Crystal; Space group; Case; Method; Remark; net spin moment [μB per atom]
KAgCoBr5; C2/c; -; r2SCAN+U+rVV10; -; 0.00
CaCo9Si4; I4/mcm, No. 140; -; r2SCAN; -; 0.66
Ra2CeTaO6; C2/m, No. 12; -; r2SCAN+U; -; 0.10
TlNiSbS3; P21/m, No. 11; -; r2SCAN+rVV10; -; 0.00
HfMnGe2; Pbam, No. 55; -; r2SCAN; -; 0.00
CaCo2Si4O12; C2, No. 5; -; r2SCAN+U; -; 0.00
SrNi2Ge2; I4/mmm; -; r2SCAN; -; 0.00
K2AuPuO6; I4/mmm, No. 139; -; r2SCAN; -; 0.00
Np2O2S; P-3m1, No. 164; -; r2SCAN; -; 0.00
LaCrSi3; P63/mmc, No. 194; -; r2SCAN; -; 0.36
Zn8Te7S; F-43m, No. 216; -; HSE06; -; 0.00
CsRb2MnO4; I-42m; at 0.5 GPa; PBEsol; -; 0.25
Y3CrAl3Si2; P-62m, No. 189; -; r2SCAN; -; 0.00
In12P10S3; R3, No. 146; -; r2SCAN+rVV10; -; 0.00
CdSb2O6; P-31m, No. 162; -; r2SCAN; -; 0.00
TiV6Al; Amm2, No. 38; -; r2SCAN; -; 0.10
VCdBr4; C2/m, No. 12; spins 120° spiral; PBEsol+U; -; 0.00
Ho3Sb5O12; I-43m; -; r2SCAN; 4f moments left out; 0.00
Zr4O5N2; Amm2, No. 38; -; r2SCAN; -; 0.00
Sr2Al(CO3)F5; P21/c, No. 14; -; HSE06; -; 0.00
PdCr2O6; Pnnm, No. 58; -; r2SCAN+U; -; 0.00
V2(HPO4)3(PO4); P1; -; r2SCAN+U; -; 0.04
Ba3Ti2TaO9; P-3m1, No. 164; -; r2SCAN+U; -; 0.07
PbVO3; P4mm; -; r2SCAN+U; -; 0.00
Cd15TcO8Te8; C2, No. 5; -; r2SCAN; the magnetic order is undecided; 0.09
PbSc2Se4; Pnma, No. 62; -; r2SCAN+rVV10; -; 0.00
HfTi2AlN; Cmcm, No. 63; -; r2SCAN; -; 0.00
MgNi2Si2; P-3m1; -; HSE06; -; 0.00
ScSbS3; Pnma, No. 62; -; r2SCAN+rVV10; -; 0.00
AlMo2(BO3)3; P-3; -; r2SCAN+U; -; 0.00
Nd3CuGe3; C2/m, No. 12; -; r2SCAN; 4f moments left out; 0.00
Y4MnFeZn2C2; I4/mmm, No. 139; -; PBEsol+SOC; -; 0.04